When LaNiRh₂Ga₄ (space group R-3m) is calculated with r2SCAN, the resistivity × MFP, worst axis is 28.7 ×10⁻¹⁶ Ω m².
We ran PET-OMAD-S (machine-learned potential) on HfPtPdAu (space group I-4m2) (at the lattice parameters of HfPtPdCu) and found that its lowest Γ-point phonon frequency excluding acoustic modes (imaginary reported as negative) is 130.3 cm-1.
When Ca₃SnI₂ (space group Immm) is calculated with r2SCAN+rVV10, the atomic volume is 35 A^3/atom.
We ran r2SCAN on Rb8Au2HgO (space group P-1) and found that its average Bader charge of Rb is 0.60 e, its average Bader charge of Au is -1.07 e, its average Bader charge of Hg is -1.16 e and its average Bader charge of O is -1.50 e.
When Au₂BiSb₂ (space group R-3m) is calculated with r2SCAN+rVV10, the main component Vzz of the EFG tensor at Bi is 39.4 ×10²¹ V/m², the η of the EFG at Bi is 0.00, the magnitude of CQ(Bi) is 402 MHz, the highest pure quadrupole resonance frequency of bismuth is 67.0 MHz, the main component Vzz of the EFG tensor at Sb is 12.5 ×10²¹ V/m² and the η of the EFG at Sb is 0.00.
When NiAlAs (space group F-43m) is calculated with r2SCAN, the atomic volume is 15 A^3/atom.
We ran r2SCAN+rVV10 on a-Sn₀.₇₃W₀.₁₉In₀.₀₈O₂.₁₅ (remark: a learned potential made the glass) and found that its glass-limit thermal conductivity at 300 K from Cahill's formula is 0.81 W/mK, its Cahill-Pohl minimum thermal conductivity at high temperature is 0.88 W/mK, its longitudinal acoustic velocity is 4.39 km/s and its vT is 2.34 km/s.
We ran r2SCAN+D3 on copper and found that its unit cell dimension a is 3.548 Å. When it is measured, a = 3.61 Å (fcc, 298 K).